First-principles data

ZnScGaSe3Te in P1
functional: SevenNet-l3i5 (machine-learned potential)
unit cell volume (Z = 1): 204.7 Å³
volume per atom: 29.24 Å³

rhombohedral double perovskite Ba2BiSbO6
functional: PET-OMAD-S (machine-learned potential)
unit cell volume (hexagonal axes, 30 atoms): 469.0 Å³
volume per atom: 15.63 Å³

LiScIn2Cl6 in Fm-3m
functional: r2SCAN+rVV10
unit cell volume: 977.6 Å³
number of formula units Z: 4
volume per atom: 24.44 Å³

GeAs4S8 in F-43m
functional: r2SCAN+rVV10
unit cell volume (Z = 4): 1159 Å³
volume per atom: 22.29 Å³

rubidium tetrabromopalladate (Rb2PdBr4) in P4/mmm
functional: r2SCAN+rVV10
unit cell volume: 251.4 Å³
number of atoms in the cell: 7

Ti4Mo3 in C2/m
functional: DFT (PBEsol)
unit cell volume (14 atoms): 218.4 Å³

hcp Y in P63/mmc
functional: optB88-vdW
unit cell volume: 63.86 Å³
number of atoms in the cell: 2

Ru5Ga3 in Cmmm
functional: MACE-MPA-0 (machine-learned potential)
unit cell volume: 225.7 Å³
number of formula units Z: 2
volume per atom: 14.11 Å³

RbTh3As4 in R-3m
functional: DFT (PBE)
unit cell volume (hexagonal axes): 735.8 Å³
number of formula units Z: 3

Ni2TeSe in Amm2
functional: DFT (r2SCAN)
unit cell volume: 143.6 Å³
number of formula units Z: 2

CsLuCdSe3 in Cmcm
functional: SCAN
unit cell volume: 742.6 Å³
number of formula units Z: 4

Ba2ScVO6 in Fm-3m
functional: PBE+U
unit cell volume (40 atoms): 536.0 Å³

K2BaTe2 in P-3m1
functional: r2SCAN+rVV10
unit cell volume: 214.8 Å³
number of atoms in the cell: 5
volume per atom: 42.96 Å³

Ti2Co2NiCuIn2 in P-4m2
functional: DFT (PBEsol)
unit cell volume: 110.5 Å³
number of formula units Z: 1
volume per atom: 13.81 Å³

LaNi4Si in Cmmm
functional: DFT (r2SCAN)
unit cell volume (12 atoms): 169.6 Å³

Sr8Hg8OS15 in P1
functional: HSEsol
unit cell volume (Z = 1): 921.3 Å³
volume per atom: 28.79 Å³

Cr2TiVN4 in Cm
functional: PET-OMat-S (machine-learned potential)
unit cell volume: 287.2 Å³
number of formula units Z: 4

ScGa2N3 in Cmc21
functional: DFT (PBEsol)
unit cell volume (Z = 4): 292.8 Å³
volume per atom: 12.20 Å³

ordered W0.5Mo0.5SeS in P-6m2
functional: r2SCAN+rVV10
unit cell volume: 117.4 Å³
number of atoms in the cell: 6
volume per atom: 19.57 Å³

YSc2Pd4Zn in R-3m
functional: DFT (r2SCAN)
unit cell volume (hexagonal axes, Z = 3): 431.9 Å³

lithium disulfide (LiS) in P63/mmc
functional: DFT (PBEsol)
unit cell volume: 126.5 Å³
number of atoms in the cell: 8

ordered MgGe0.5Si0.5O3 in Cc
functional: DFT (PBE)
unit cell volume: 469.3 Å³
number of atoms in the cell: 40
volume per atom: 11.73 Å³

Nb3Fe in C2/m
functional: BEEF-vdW
remark: doubtful
unit cell volume: 130.4 Å³
number of formula units Z: 2
volume per atom: 16.29 Å³

YNi2Ga in P63/mmc
functional: PET-OMat-S (machine-learned potential)
unit cell volume (Z = 2): 131.2 Å³
volume per atom: 16.40 Å³

MgAl2Si2 in P-3m1
functional: r2SCAN-L
unit cell volume (5 atoms): 93.93 Å³

Sr2Ag3In in Cm
functional: DFT (r2SCAN)
unit cell volume (12 atoms): 320.1 Å³

Zr2Rh2AsP in P-4m2
functional: optB88-vdW
unit cell volume: 111.4 Å³
number of formula units Z: 1
volume per atom: 18.57 Å³

Ti2MoSe2Te4 in P3m1
functional: r2SCAN+rVV10
unit cell volume (Z = 1): 234.6 Å³
volume per atom: 26.07 Å³

Zr2CTe in P63/mmc
functional: DFT (PBEsol)
unit cell volume: 141.2 Å³
number of atoms in the cell: 8

YTlSe2 in R-3m
functional: DFT (PBEsol)
unit cell volume (hexagonal axes, 12 atoms): 333.4 Å³

ScIn2SbTe6 in Pm
functional: r2SCAN+rVV10
unit cell volume: 341.0 Å³
number of formula units Z: 1
volume per atom: 34.10 Å³

HfTi5In6 in Immm
functional: DFT (r2SCAN)
unit cell volume: 464.4 Å³
number of formula units Z: 2